DFT results

r²SCAN+rVV10 run on triclinic RbPoS₃ in P-1 finished: energy above hull = 0.0 meV/atom, cohesive energy = 3.05 eV/atom, density = 4.42 g/cm³, formation energy with spin-orbit coupling = -0.475 eV/atom
r²SCAN run on tetragonal Y₄Al₂O in I4/mmm finished: mean Bader basin volume (Y) = 18.3 Å³, mean Bader basin volume (Al) = 41.2 Å³, mean Bader basin volume (O) = 13.1 Å³